Calculated properties

| Crystal | Symmetry | Functional | Result |
|---|---|---|---|
| InGaSSe | C2/m | rVV10 | hole effective mass (harmonic mean over directions) 0.414 m_0; Hill shear modulus 14.59 GPa; Hill-averaged Young's modulus 36.99 GPa; polycrystalline Poisson's ratio ν (Hill average) 0.268 |
| PdCrSe3 | P3 | r2SCAN+rVV10 | cell volume per atom 20.3 Å³/atom |
| TiCo2Sn2 | Pmmn | r2SCAN | shear modulus G 67.5 GPa; modulus of elasticity 174 GPa; ν 0.29; volumetric mass density 8.15 g/cc; bulk modulus under hydrostatic loading 136 GPa; universal anisotropy index A^U 0.13 |
| MgHgTe2 | C2/c | r2SCAN+rVV10 | effective mass of holes at 15° to the bc-plane normal 0.48 m_0; hole mass along the b-axis 0.61 m_0; effective hole mass along a direction tilted 15° from the c axis 2.1 m_0 |